## tetragonal Na2CdGeO4 (I-42m)
r2SCANh results
unit cell volume (Z = 2): 227.8 Å³

## monoclinic BaSb2O6 (C2/m)
HSE06 hybrid DFT results
unit cell volume (Z = 2): 290.0 Å³